Simulation summary

Hf3InB (space group Pm-3m) by DFT-PBEsol → volume of the unit cell (5 atoms) 94.40 Å³, volume per atom 18.88 Å³
LaScAl$_{2}$O$_{6}$ (space group #121) by DFT-PBEsol → volume of the unit cell 202.1 Å³, number of atoms in the cell 20
AuO (space group #14) by AM05 → volume of the unit cell 112.8 Å³, number of formula units Z 4
NaCuZr$_{2}$F$_{11}$ (space group #2) by DFT-r2SCAN → volume of the unit cell (15 atoms) 209.8 Å³
α-Zr by rSCAN → volume of the unit cell 46.78 Å³, number of atoms in the cell 2, volume per atom 23.39 Å³
Ti3Co3Al (space group Cmcm) by DFT-r2SCAN → volume of the unit cell 380.5 Å³, number of formula units Z 4
CaZrO$_{3}$ (space group #38) by vdW-DF → volume of the unit cell 148.2 Å³, number of formula units Z 2
SrRh2SnAs (space group P4/nmm) by DFT-r2SCAN → volume of the unit cell (10 atoms) 200.7 Å³